Computed values

We ran r²SCAN+rVV10 with HSE06 band edges on a vacancy on the Bi sublattice in Bi2WO4(TeO3)2 in C2/c (remark: further charges may be stable) and found that its E(2+/+) - E_VBM is 0.41 eV, its E_CBM - E(2+/+) is 3.49 eV, its E(+/−) - E_VBM is 1.01 eV, its E_CBM - E(+/−) is 2.90 eV, its E(−/3−) - E_VBM is 1.02 eV and its E_CBM - E(−/3−) is 2.89 eV.

When Ti5S4 in I4/m is calculated with DFT-r2SCAN, the SC gap is 1.4 meV, the spread in the pairing gap Δ is 41 %, the London length λ_L is 110 nm, the superconducting coherence length is 15 nm, the Sommerfeld constant γ including the electron-phonon factor (1 + λ) is 37 mJ/(K² mol of formula units) and the D(E_F) including both spins is 0.98 per eV per atom.

We ran DFT-r2SCAN on CuNbSe2 in P21/m and found that its volume per atom is 18.9 Å³/atom.

When D019 Ni3Sn is calculated with DFT-PBEsol, the reflectivity R(λ = 589 nm) is 60.24 %, the refractive index at 589 nm is 2.277, the extinction coefficient k at 589 nm is 3.488, the refractive index at 193 nm is 1.700 and the extinction coefficient k at 193 nm is 1.998.